Simulation summary

Pd4Pt4Ag (I4/mmm)
functional: r2SCAN
energy above hull: 31 meV/atom
cohesive energy: 4.68 eV/atom
states at Fermi level: 1.40 per eV per atom
unenhanced Sommerfeld coefficient: 29.70 mJ/(mol K²)
density: 15.88 g/cm³
formation energy with spin-orbit coupling: -0.023 eV/atom

Y4PdPt3 (Pmm2)
functional: r2SCAN
energy above hull: 9 meV/atom
cohesive energy: 5.95 eV/atom
states at Fermi level: 0.67 per eV per atom
unenhanced Sommerfeld coefficient: 12.64 mJ/(mol K²)
density: 9.80 g/cm³
formation energy with spin-orbit coupling: -1.217 eV/atom

monoclinic AlAg2Ba8 (Cm, no. 8)
functional: r2SCAN
energy above hull: 84 meV/atom
cohesive energy: 2.39 eV/atom
states at Fermi level: 0.90 per eV per atom
unenhanced Sommerfeld coefficient: 23.4 mJ/(mol K²)
density: 4.02 g/cm³

tetragonal AuPt6Mo (P4/mmm, no. 123)
functional: r2SCAN
energy above hull: 27 meV/atom
cohesive energy: 5.56 eV/atom
states at Fermi level: 0.85 per eV per atom
unenhanced Sommerfeld coefficient: 16.00 mJ/(mol K²)
density: 19.59 g/cm³
formation energy with spin-orbit coupling: -0.157 eV/atom